At the PBEsol level, SnAu₃ (#225) shows a volume of the unit cell (16 atoms) of 299.4 Å³.
At the GFN1-xTB (tight binding) level, GaIn₂P₂As (#119) shows a volume of the unit cell (12 atoms) of 302.4 Å³.
According to r²SCAN+rVV10, Pt₃K₂CsP₂ (#166) has a volume of the unit cell (hexagonal axes) of 574.6 Å³, a number of atoms in the cell of 24 and a volume per atom of 23.94 Å³.
At the PBEsol+D3(BJ) level, cubic zinc peroxide shows a volume of the unit cell (12 atoms) of 113.6 Å³ and a volume per atom of 9.469 Å³.
At the PET-MAD-S 1.6 (machine-learned potential) level, In2Ge2O7 (Fd-3m) shows a volume of the unit cell (88 atoms) of 922.6 Å³.
At the r2SCAN level, calcium arsenate (#166) shows a volume of the unit cell (hexagonal axes) of 489.1 Å³, a number of atoms in the cell of 39 and a volume per atom of 12.54 Å³.
According to r2SCAN, BiHgRbBr₅Cl (#1) has a volume of the unit cell (9 atoms) of 344.0 Å³ and a volume per atom of 38.23 Å³.
At the PET-OMat-S (machine-learned potential) level, Zr₃As₄ (#220) shows a volume of the unit cell (Z = 4) of 549.7 Å³ and a volume per atom of 19.63 Å³.
At the HISS+SOC level, La₆AsP₃Se₂ (#5) shows a volume of the unit cell of 673.8 Å³ and a number of formula units Z of 2.
According to MACE-MPA-0 (machine-learned potential), PbCs₂SeSO₈ (#160) has a volume of the unit cell (hexagonal axes, 39 atoms) of 722.7 Å³.
At the r2SCAN level, BaB₅O₄ (#31) shows a volume of the unit cell of 392.0 Å³ and a number of atoms in the cell of 40.
At the LDA level, Bi₂ZrCu₂ (#164) shows a volume of the unit cell of 111.7 Å³ and a number of atoms in the cell of 5.